Formula & Symmetry & Theory & Remark & Result \\
\hline
La8Sb3As2S3 & #12 & MS1 & - & cell volume (32 atoms) 962.5 Å³ \\
Al8P3As4Sb & Pm & DFT-r2SCAN & - & unit-cell volume (16 atoms) 363.4 Å³; volume per atom 22.71 Å³ \\
ZrMoN & P4/nmm & DFT-PBEsol & - & unit cell volume (6 atoms) 79.05 Å³ \\
ZnGaAlO4 & #82 & DFT-PBEsol & - & cell volume V 173.6 Å³; number of formula units Z 2; volume per atom 12.40 Å³ \\
La4AgTe12 & Cm & r2SCAN+rVV10 & - & cell volume 1099 Å³; number of atoms in the cell 34 \\
Sc2Cu2Al & #71 & DFT-r2SCAN & - & cell volume 171.2 Å³; number of atoms in the cell 10 \\
AuCoF6 & P-1 & rev-vdW-DF2 & - & volume of the conventional unit cell 108.1 Å³; number of formula units Z 1; volume per atom 13.51 Å³ \\
Ta4CrFe3 & #139 & MACE-MPA-0 (machine-learned potential) & - & unit cell volume (Z = 4) 461.6 Å³; volume per atom 14.42 Å³ \\
Te5Se3 & #139 & PET-OMAD-S (machine-learned potential) & - & unit cell volume (16 atoms) 438.3 Å³ \\
Ca2DyO3 & #164 & DFT-PBEsol & - & unit cell volume (Z = 1) 81.39 Å³; volume per atom 13.57 Å³ \\
ordered ZnSe0.5Te0.5 & #187 & DFT-PBE & - & volume of the conventional unit cell 87.45 Å³; number of atoms in the cell 4 \\
GaAlP2 & #156 & DFT (LDA) & - & volume of the conventional unit cell 79.62 Å³; number of formula units Z 1; volume per atom 19.91 Å³ \\
InGa2B2Bi5 & #160 & r2SCAN+SOC & - & unit-cell volume (hexagonal axes) 867.5 Å³; number of atoms in the cell 30 \\
SrCaFeNbO6 & F-43m & r2SCAN+U & - & cell volume 494.8 Å³; number of atoms in the cell 40; volume per atom 12.37 Å³ \\
KNaCu2Te2 & #164 & MACE-MPA-0 (machine-learned potential) & - & cell volume (6 atoms) 164.7 Å³; volume per atom 27.45 Å³ \\
SrGa2O4 (strontium gallate) & #4 & DFT-HSE06 & - & volume of the unit cell 410.0 Å³; number of formula units Z 4 \\
La2AgSbS5 & Cmc21 & DFT-r2SCAN & - & cell volume V 843.5 Å³; number of formula units Z 4; volume per atom 23.43 Å³ \\
CaHgO2 & #166 & DFT-r2SCAN & - & conventional cell volume (hexagonal axes) 209.5 Å³; number of atoms in the cell 12; volume per atom 17.46 Å³ \\
NaLuTe2 & R-3m & PET-OMAD-S+D3(BJ) (machine-learned potential) & - & unit cell volume (hexagonal axes) 335.7 Å³; number of formula units Z 3 \\
V4I5Br3 & #8 & BEEF-vdW & not the ground state & unit cell volume 791.0 Å³; number of formula units Z 2; volume per atom 32.96 Å³ \\
Cs2PbBr6 & #225 & r2SCANh & - & conventional cell volume (Z = 4) 1346 Å³ \\
GeTa2Te4 & C2/c & DFT-r2SCAN & - & unit cell volume (Z = 4) 783.4 Å³ \\
TiTa2Mo & Immm & PET-OMat-S (machine-learned potential) & - & unit cell volume 138.5 Å³; number of atoms in the cell 8 \\
B5P2AsSb2 & #44 & DFT-PBEsol & - & unit cell volume (20 atoms) 286.6 Å³ \\
BaSr3Mg4Ag4 & Amm2 & DFT-PBEsol & - & volume of the conventional unit cell (24 atoms) 675.9 Å³; volume per atom 28.16 Å³ \\
La3In4Ge2 & #12 & r2SCAN+SOC & - & cell volume V (18 atoms) 501.5 Å³; volume per atom 27.86 Å³ \\
Zr4CuGe & #124 & DFT-r2SCAN & - & unit-cell volume 236.2 Å³; number of formula units Z 2; volume per atom 19.68 Å³ \\
BaVS3 & P21/c & DFT-r2SCAN & - & unit cell volume (20 atoms) 484.2 Å³ \\
Cs3PO4 & Imm2 & DFT-r2SCAN & - & unit-cell volume (16 atoms) 358.2 Å³ \\
wurtzite zinc selenide & - & Stillinger-Weber (force field) & - & conventional cell volume 91.10 Å³; number of formula units Z 2 \\
La2Ni2GeP & #38 & DFT-PBEsol & - & cell volume 234.2 Å³; number of atoms in the cell 12 \\
La4S4TeSe & C2/m & DFT (LDA) & - & unit cell volume (20 atoms) 655.1 Å³ \\